Computed values

Q: What does HSE06 give for the complex formed by a C self-interstitial and P at a substitutional site in C (No. 227)?
A: The binding energy E_b for p-type limit, E_F = E_v (positive = bound) is -0.03 eV.

Q: What does r2SCAN give for the complex formed by an interstitial H atom and Sn replacing Ge in zinc-blende Si0.5Ge0.5 (No. 216) (ordered alloy phase) (remark: Sn_Ge(0) can rearrange into a lower defect)?
A: The binding energy E_b for Sn_Ge⁰ + H_i⁻¹ → (Sn_Ge-H_i)⁻¹ (positive = bound) is 0.10 eV.

Task: estimate the HSE06 result for the complex formed by Sr replacing Hf and F replacing O in polar orthorhombic HfO2 (No. 29) (remark: the host may rearrange around F_O–Sr_Hf(+2); the host may rearrange around Sr_Hf(+1)).
Answer: binding energy E_b for F_O⁺¹ + Sr_Hf⁺¹ → (F_O-Sr_Hf)⁺² (positive = bound) 0.36 eV

Q: What does HSE06 give for the complex formed by an interstitial F atom and a monovacancy in Si?
A: The binding energy E_b for Vac_Si⁰ + F_i⁺¹ → (Vac_Si-F_i)⁺¹ (positive = bound) is 2.22 eV, the binding energy E_b for Vac_Si⁻¹ + F_i⁺¹ → (Vac_Si-F_i)⁰ (positive = bound) is 2.56 eV and the binding energy E_b for Vac_Si⁰ + F_i⁻¹ → (Vac_Si-F_i)⁻¹ (positive = bound) is 2.52 eV.

Q: What does PBE0 give for Hf on Al's site next to Hf on Al's site in θ-Al2O3 (C2/m) (remark: the host may rearrange around Hf_Al–Hf_Al(-2))?
A: The binding energy E_b for Hf_Al⁻¹ + Hf_Al⁻¹ → (Hf_Al-Hf_Al)⁻² (positive = bound) is 0.74 eV.

Task: estimate the PBE0 result for the complex formed by W replacing In and N replacing O in InGaZnO4 (No. 10) (ordered alloy phase).
Answer: binding energy E_b for N_O⁰ + W_In⁺² → (N_O-W_In)⁺² (positive = bound) 1.67 eV and binding energy E_b for N_O⁻¹ + W_In⁺² → (N_O-W_In)⁺¹ (positive = bound) 1.36 eV

Q: What does HSE06 give for the complex formed by N replacing As and B replacing Ga in GaAs?
A: The binding energy E_b for B_Ga⁰ + N_As⁰ → (B_Ga-N_As)⁰ (positive = bound) is -0.63 eV.

Task: estimate the HSE06 result for the complex formed by Ti replacing Ga and Hf replacing Ga in monoclinic Ga2O3.
Answer: binding energy E_b for Hf_Ga⁺¹ + Ti_Ga⁺¹ → (Hf_Ga-Ti_Ga)⁺² (positive = bound) -0.30 eV and binding energy E_b for Hf_Ga⁺¹ + Ti_Ga⁰ → (Hf_Ga-Ti_Ga)⁺¹ (positive = bound) 0.08 eV

Task: estimate the r2SCAN result for the complex formed by a B vacancy defect and Be replacing B in hexagonal BN (remark: Be_B–v_B(-3) may not be converged; Be_B–v_B can rearrange into a lower defect; v_B can rearrange into a lower defect).
Answer: binding energy E_b for Be_B⁻¹ + Vac_B⁻² → (Be_B-Vac_B)⁻³ (positive = bound) -1.03 eV

Task: estimate the HSE06 result for Zn on In's site next to Zn on In's site in zinc-blende InP (F-43m).
Answer: binding energy E_b for Zn_In⁻¹ + Zn_In⁻¹ → (Zn_In-Zn_In)⁻² (positive = bound) -0.31 eV

Task: estimate the HSE06 result for the As–vacancy pair in Ge.
Answer: binding energy E_b for p-type limit, E_F = E_v (positive = bound) 0.77 eV, binding energy E_b for E_F = E_v + E_g/2 (positive = bound) 1.11 eV, binding energy E_b for n-type limit, E_F = E_c (positive = bound) 1.43 eV and binding energy E_b for neutral defects (positive = bound) 1.52 eV

Q: What does HSE06 give for the complex formed by Hf replacing Ge and Al replacing Ge in alpha-quartz GeO2?
A: The binding energy E_b for Al_Ge⁰ + Hf_Ge⁰ → (Al_Ge-Hf_Ge)⁰ (positive = bound) is 0.13 eV and the binding energy E_b for Al_Ge⁻¹ + Hf_Ge⁰ → (Al_Ge-Hf_Ge)⁻¹ (positive = bound) is -0.12 eV.